Calculated properties

According to GGA-PBEsol, cubic In2Au (space group Fm-3m, no. 225) ((111)-plane biaxial strain: +3%, cell clamped out of plane) has a DOS near EF (about ±0.2 eV) of 0.351 states/eV per atom, a mean carrier speed at the Fermi energy of 11.41 10⁵ m/s, a Drude ħω_p (rms average over x, y and z) of 7.062 eV, an ab-plane unscreened plasma frequency of 7.084 eV, a Drude plasma energy ħω_p along the c axis of 7.019 eV and a ρ0λ averaged over transport directions of 11.93 10⁻¹⁶ Ω m².
According to r2SCAN+rVV10, rhombohedral Y2SBr2 (space group R-3m, no. 166) has a formation energy of -2.13 eV atom⁻¹.